First-principles data

- AgAu7In2Sn2 (space group I4/mmm): DFT-r2SCAN distance between the nearest gold and indium atoms 2.68 Å, distance between the nearest silver and gold atoms 2.81 Å, shortest Au–Au bond length 2.81 Å, distance between the nearest gold and tin atoms 2.82 Å